Computed values

Compound	Symmetry	Theory	ΔE (rock salt − this phase) [meV atom⁻¹]
LiCl	P63mc	r²SCAN+rVV10	-19